r2SCAN+rVV10 run on MnP2S6 (R3) finished: net magnetic moment = 0.33 μB per atom
r2SCAN+rVV10 run on C12H16ClCuN4O5 (P-1) finished: energy above hull = 446 meV/atom, cohesive energy = 4.45 eV/atom, density = 1.73 g/cm³